First-principles data

Q: What does r2SCAN+rVV10 with HSE06 band edges give for a lead self-interstitial in alpha-PbO (remark: further charges may be stable)?
A: The (2+/0) CTL above the VBM is 1.34 eV, the (2+/0) CTL below the CBM is 0.55 eV, the (0/-) CTL above the VBM is 1.73 eV, the (0/-) CTL below the CBM is 0.16 eV, the (-/2-) CTL above the VBM is 1.88 eV and the (-/2-) CTL below the CBM is 0.01 eV.

Task: estimate the r2SCAN with HSE06 band edges result for the barium vacancy in orthorhombic Ba₅Si₂N₆ (P2₁2₁2₁) (site 4a: 0.17 0.74 0.23).
Answer: (-/2-) CTL above the VBM 0.93 eV and (-/2-) CTL below the CBM 1.54 eV

Task: estimate the r2SCAN with HSE06 band edges result for O vacancy in BaSb2B2O7 (R32) (site 3b at 0 0 0.5) (remark: further charges may be stable).
Answer: (2+/+) CTL above the VBM 2.96 eV, (2+/+) CTL below the CBM 0.63 eV, (+/0) CTL above the VBM 3.10 eV and (+/0) CTL below the CBM 0.48 eV

Q: What does HSE06 give for a nitrogen-for-sulfur substitution in monoclinic AsS₂ (P2₁) (site 2a: 0.32 0.51 0.98)?
A: The (0/-) CTL above the VBM is 0.92 eV and the (0/-) CTL below the CBM is 1.14 eV.

Task: estimate the HSE06 result for interstitial H in La2ScAlO6 (P21/c).
Answer: (+/-) CTL above the VBM 3.94 eV and (+/-) CTL below the CBM 1.97 eV

Task: estimate the HSE06 result for Ca on Zr's site next to Ga on Zr's site in monoclinic ZrO2 (P21/c) (remark: the host may rearrange around Ca_Zr–Ga_Zr(-1); a level of Ca_Zr–Ga_Zr may be missing).
Answer: (-/3-) CTL above the VBM 1.84 eV and (-/3-) CTL below the CBM 3.37 eV

Q: What does r2SCAN with HSE06 band edges give for Mg on Cu's site in sulvanite Cu3VS4 (P-43m)?
A: The (+/0) CTL above the VBM is 1.05 eV, the (+/0) CTL below the CBM is 0.99 eV, the (0/-) CTL above the VBM is 1.65 eV and the (0/-) CTL below the CBM is 0.38 eV.

Q: What does HSE06 give for a cobalt-for-magnesium substitution in monoclinic ordered Mg₀.₁₂₅Zn₀.₈₇₅O (Cm)?
A: The (+/0) CTL above the VBM is 1.04 eV and the (+/0) CTL below the CBM is 1.77 eV.

Task: estimate the HSE06 result for the silicon vacancy in orthorhombic Ca₃SiO (Pnma) (remark: further charges may be stable).
Answer: (2+/+) CTL above the VBM 0.60 eV, (2+/+) CTL below the CBM 0.01 eV, (+/0) CTL above the VBM 0.61 eV and (+/0) CTL below the CBM 0.00 eV

Task: estimate the HSE06 result for N on P's site next to N on P's site in zinc-blende GaP (F-43m) (remark: at or just beyond a band edge in HSE06).
Answer: (-/2-) CTL above the VBM 2.23 eV and (-/2-) CTL below the CBM 0.01 eV

Task: estimate the r2SCAN+rVV10 with HSE06 band edges result for a sulfur antisite on the thallium site in tetragonal LiTlS (P4/nmm).
Answer: (+/-) CTL above the VBM 0.53 eV and (+/-) CTL below the CBM 0.98 eV

Q: What does HSE06 give for a sulfur-for-oxygen substitution paired with a sulfur-for-oxygen substitution in beta-Ga₂O₃ (remark: S_O–S_O(+4) may not be converged; the host may rearrange around S_O–S_O(+4))?
A: The (4+/2+) CTL above the VBM is 0.70 eV and the (4+/2+) CTL below the CBM is 3.49 eV.

Q: What does r2SCAN with HSE06 band edges give for a carbon-for-magnesium substitution in B1 MgO (remark: further charges may be stable)?
A: The (2+/+) CTL above the VBM is 2.85 eV, the (2+/+) CTL below the CBM is 3.69 eV, the (+/0) CTL above the VBM is 3.92 eV, the (+/0) CTL below the CBM is 2.62 eV, the (0/2-) CTL above the VBM is 4.76 eV and the (0/2-) CTL below the CBM is 1.78 eV.

Q: What does r²SCAN give for a zinc-for-silicon substitution in amorphous silicon-oxygen (33.3 at.% Si and 66.7 at.% O) (arithmetic mean over sites) (remark: the same calculation in HSE06 failed its lab check; a learned potential made the glass)?
A: The (0/-) CTL above the VBM is 2.06 eV and the (-/2-) CTL above the VBM is 3.19 eV.

Task: estimate the r2SCAN with HSE06 band edges result for Tm on Ag's site in Ag2Ga2TeS3 (C2) (remark: further charges may be stable; 4f levels left out).
Answer: (2+/0) CTL above the VBM 1.45 eV and (2+/0) CTL below the CBM 0.46 eV

Q: What does r2SCAN with HSE06 band edges give for Hf on Cu's site in Cu2HfTe3 (C2/m) (site 4i at 0.05 0 0.15) (remark: further charges may be stable)?
A: The (2+/+) CTL above the VBM is 0.02 eV and the (2+/+) CTL below the CBM is 0.53 eV.

Task: estimate the DD-RSH-CAM result for the nitrogen vacancy in orthorhombic Sr₇GeN₆ (Pbcn) (8d: 0.04, 0.4, 0.36) (remark: further charges may be stable).
Answer: (3+/2+) CTL above the VBM 0.81 eV, (3+/2+) CTL below the CBM 1.70 eV, (2+/+) CTL above the VBM 1.20 eV, (2+/+) CTL below the CBM 1.31 eV, (+/0) CTL above the VBM 2.50 eV and (+/0) CTL below the CBM 0.01 eV

Task: estimate the HSE06 result for a germanium antisite on the boron site in tetragonal LiGeBO₄ (I-4).
Answer: (+/-) CTL above the VBM 4.79 eV and (+/-) CTL below the CBM 1.99 eV

Q: What does r2SCAN with HSE06 band edges give for a chlorine-for-sulfur substitution in tetragonal SrLa₂S₂F₄ (I4/mmm) (remark: further charges may be stable)?
A: The (+/0) CTL above the VBM is 2.70 eV and the (+/0) CTL below the CBM is 0.04 eV.

Task: estimate the r2SCAN with HSE06 band edges result for a fluorine-for-sulfur substitution in 15R-ZnS (site 3a: 0 0 0.58).
Answer: (+/-) CTL above the VBM 2.53 eV and (+/-) CTL below the CBM 0.89 eV

Q: What does r²SCAN give for a phosphorus-for-silicon substitution paired with a phosphorus-for-silicon substitution in zircon (ZrSiO₄) (remark: some electrons of P_Si–P_Si(-4) may be the host's own; P_Si–P_Si(-4) may not be converged)?
A: The (2-/4-) CTL above the VBM is 5.32 eV.

Task: estimate the r2SCAN with HSE06 band edges result for a silver self-interstitial in triclinic Ag₆Mo₁₀O₃₃ (P-1) (remark: further charges may be stable).
Answer: (+/0) CTL above the VBM 2.42 eV and (+/0) CTL below the CBM 0.70 eV

Task: estimate the HSE06 result for Ho on Zn's site in ZnBeTe2 (Pmn21) (remark: 4f levels left out).
Answer: (+/-) CTL above the VBM 1.72 eV, (+/-) CTL below the CBM 0.86 eV, (-/2-) CTL above the VBM 2.51 eV and (-/2-) CTL below the CBM 0.06 eV

Task: estimate the r2SCAN with HSE06 band edges result for a substitutional cobalt dopant in diamond cubic Si (Fd-3m).
Answer: (+/0) CTL above the VBM 0.27 eV, (+/0) CTL below the CBM 0.87 eV, (0/-) CTL above the VBM 0.82 eV and (0/-) CTL below the CBM 0.33 eV
When Si (Fd-3m) is measured, the defect level above the valence band is 0.41 eV (single crystal, for Co, donor, substitutional, one of two donor levels), the defect level above the valence band is 0.4 eV (for Co, donor, substitutional, mean of 4 results), the defect level above the valence band is 0.39 eV (for Co, acceptor) and the defect level below the conduction band is 0.53 eV (for Co, acceptor, defect configuration uncertain, Hall effect or DLTS).